Pd3Ag4 [Immm]
functional: DFT (r2SCAN)
real part of the dielectric function at 633 nm: -6.7
imaginary part of the dielectric function at 633 nm: 14

Sn3Ge [C2/m]
functional: DFT (LDA)
density of states within about 0.4 eV of the Fermi energy: 0.123 states/eV per atom

YMoFe [R-3m]
functional: DFT (r2SCAN)
intraband plasma frequency: 3.51 eV
Fermi velocity vF (rms): 3.21 ×10⁵ m/s
electrical resistivity times electron MFP: 13.9 ×10⁻¹⁶ Ω m²
ωp,min: 1.67 eV
highest plasma frequency ωp in any direction: 4.13 eV
ρ × λ (best axis): 10.4 ×10⁻¹⁶ Ω m²

Cu2NiSnS4 [P1]
functional: DFT (r2SCAN)
shear elastic modulus: 27.3 GPa
elastic modulus (E): 73.1 GPa
Poisson's ratio σ: 0.34
density: 4.68 g/cm3
bulk modulus −V(∂P/∂V): 75.7 GPa
elastic anisotropy index Aᵁ: 1.2

W2MoGeC4 [P3m1]
functional: hybrid DFT (HSE06)
formation energy from the elements: 0.62 eV atom⁻¹

cubic HfO2 [Fm-3m], Hf 4f7/2 core level
functional: hybrid DFT (HSE06)
core-electron binding energy (CEBE) measured from the VB top: 14.33 eV

CsK2PdF5 [P4/mbm], electron carriers
functional: r²SCAN+SOC
remark: The electrons are so heavy that they may hop rather than move in bands, which the calculation assumes
thermopower S with 1e+18 carriers/cm³ at 300 K: -808 uV/K
thermopower S with 1e+19 carriers/cm³ at 300 K: -609 uV/K
thermopower S with 1e+20 carriers/cm³ at 300 K: -410 uV/K
thermopower S with 1e+21 carriers/cm³ at 300 K: -206 uV/K

GeSiTe3 [P2_1/c]
functional: r²SCAN+rVV10
shear elastic modulus: 8 GPa
elastic modulus (E): 22 GPa

Ag2ZrBr6 [R-3]
functional: r²SCAN+rVV10 shifted to the HSE06 gap
photon energy at which the direct absorption coefficient reaches 1 μm⁻¹: 3.03 eV
calculated excess of the optical onset over the energy gap: 0.09 eV
photon energy at which the direct absorption coefficient reaches 10 μm⁻¹: 3.09 eV
direct absorption coefficient at 589 nm: 0.00 per μm
photovoltaic efficiency limit of a 0.5 μm film from direct optical transitions: 4.1 %

MgSb4Se7 [C2/m], electron carriers
functional: r²SCAN+SOC
remark: The undoped crystal's own electrons and holes change the coefficient by 10 μV/K or more up to 10¹⁸ per cm³ at 600 K and up to 10¹⁹ at 900 K, and the second set's often at heavier doping and lower temperature too. Those values hang on the gap, and on giving electrons and holes the same relaxation time. r2SCAN usually makes a gap too narrow. HSE06 gives these bands a gap of 0.57 eV
maximum S²σ/τ at 300 K: 3.8 ×10¹⁰ W/(m K² s)
maximum S²σ/τ at 900 K: 30 ×10¹⁰ W/(m K² s)

RbGaCr2O8(001) surface [C2/m], a half layer of Rb termination above O
functional: DFT (r2SCAN)
perpendicular relaxation of the outermost rubidium atoms away from the slab's central plane: -0.26 Å

YNiGa2Al2 [Cmcm]
functional: DFT (r2SCAN)
L*: 80
a* (CIELAB colour): 2
b* (CIELAB color): -2
metric chroma C*ab: 2

BaCu4TiO(PO4)4 [P42_12]
functional: r²SCAN+U
shortest P–O distance: 1.53 Å
shortest Ti–O distance: 1.71 Å
shortest Cu–O distance: 1.92 Å
shortest Ba–O distance: 2.74 Å

LiSrPO4 [P6_1], at 300 K
functional: DFT (r2SCAN)
lattice contribution to the thermal conductivity parallel to a: 1.5 W/(m K)
lattice thermal conductivity along the b axis: 1.5 W/(m K)
c-axis lattice thermal conductivity: 2.0 W/(m K)

Mg2TcN3 [P-1]
functional: DFT (r2SCAN)
conduction-band effective mass at 11° from [101]: 1.6 m0
conduction-band effective mass at 27° from [1−1−1]: 2.8 m0
conduction-band effective mass at 21° from [11−1]: 5.0 m0

NaAg2Bi3Se6 [C2/m]
functional: r²SCAN+rVV10
principal EFG component Vzz at the Na site: 0.115 ×10²¹ V/m²
EFG asymmetry parameter η at the Na site: 0.05
magnitude of the Na quadrupole coupling constant: 0.289 MHz
maximum sodium nuclear quadrupole resonance (NQR) frequency: 0.144 MHz
principal EFG component Vzz at the Ag site: -0.48 ×10²¹ V/m²
EFG asymmetry parameter η at the Ag site: 0.95

Ti6ZnIn [P4/mmm]
functional: DFT (r2SCAN)
resistivity–mean free path product along the worst axis: 20.0 ×10⁻¹⁶ Ω m²

ThRhAl [P-62m]
functional: DFT (r2SCAN)
intraband plasma frequency: 3.13 eV
Fermi velocity vF (rms): 3.79 ×10⁵ m/s
electrical resistivity times electron MFP: 19.8 ×10⁻¹⁶ Ω m²
ωp,min: 2.62 eV
highest plasma frequency ωp in any direction: 3.95 eV
ρ × λ (best axis): 12.7 ×10⁻¹⁶ Ω m²

PdSn2 [I4_1/acd]
functional: DFT (r2SCAN)
N_4d(EF) of Pd in states/(eV·Pd atom): 0.19
N_5s(EF) of Sn in states/(eV·Sn atom): 0.11
N_5p(EF) of Sn in states/(eV·Sn atom): 0.28

Fe6RhPt5 [Immm]
functional: DFT (r2SCAN)
Rh magnetic moment: 0.80 μB

amorphous TaO (atomic ratio Ta:O = 28.6:71.4), Cr-for-Ta substitution, mean over sites
functional: hybrid DFT (HSE06)
remark: this method missed its lab check; a learned potential made the glass; often inside a band
E_CBM − ε_vert(0→+1): 4.86 eV
ε_vert(-2→-3) − E_VBM: 5.27 eV
E_CBM − ε_vert(-2→-3): -0.36 eV

Hf5AlPb2 [I4/mcm]
functional: DFT (r2SCAN)
L*: 72
a* (CIELAB colour): 4
b* (CIELAB color): -2
metric chroma C*ab: 5

BAl2PAs2 [I-4m2]
functional: DFT (LDA)
V/N: 18.4 Å³ per atom

Ruddlesden-Popper Ba2SnO4, electron carriers
functional: HSE06+SOC
maximum S²σ/τ at 300 K: 2.5 ×10¹⁰ W/(m K² s)
maximum S²σ/τ at 600 K: 7.0 ×10¹⁰ W/(m K² s)
maximum S²σ/τ at 900 K: 13 ×10¹⁰ W/(m K² s)

BaGaSn2 [P2_1/m]
functional: DFT (r2SCAN)
imaginary part of the interband dielectric function at 3 eV: 18
imaginary part of the interband dielectric function at 5 eV: 5.4

Ag2Bi2O2SSe [P4mm]
functional: vdW-DF2
min. optical phonon freq. at Γ (imag. as negative): -62.29 1/cm

BaPdAgSn2 [P4/nmm]
functional: DFT (r2SCAN)
Ba 5p PDOS per atom integrated over occupied states: 6.0
barium 5p band centre (filled states only, Fermi level at zero): -13.44 eV
Pd 4d PDOS per atom integrated over occupied states: 9.4
palladium 4d band centre (filled states only, Fermi level at zero): -3.19 eV
Ag 4d PDOS per atom integrated over occupied states: 9.8
silver 4d band centre (filled states only, Fermi level at zero): -4.85 eV

Ru2AlAs [P4/mmm]
functional: DFT (r2SCAN)
resistivity–mean free path product along the worst axis: 13.9 ×10⁻¹⁶ Ω m²

SrTiP2O8 [C2/m]
functional: r²SCAN+D3(BJ)
min. optical phonon freq. at Γ (imag. as negative): 30.78 1/cm
average ε∞: 3.358
directionally averaged long-wavelength refractive index: 1.833

CuSnF5 [C2/c]
functional: DFT (r2SCAN)
energy above the ground-state hull: 95 meV atom⁻¹
cohesion energy: 3.86 eV atom⁻¹
density: 4.45 g/cm3
DFT+SOC formation energy: -2.207 eV atom⁻¹

Zr3Ti6CN2 [C2/m], +0.8% biaxial strain in the (001) plane
functional: DFT (r2SCAN)
maximum distance from C to its first-shell neighbors: 2.350 Å
(001) out-of-plane strain: -0.477 %

Ba2AlRuO6 [R-3m], at 300 K
functional: DFT (r2SCAN)
lattice thermal conductivity: 5.1 W/(m K)
κL (isotopically pure): 5.1 W/(m K)
lattice thermal conductivity at a crystallite size of 100 nm: 3.7 W/(m K)
thermal diffusivity due to phonons: 2.0 mm²/s
CV/V: 2.50 MJ/(m³ K)
specific-heat-weighted anharmonic phonon linewidth in percent of frequency: 1.7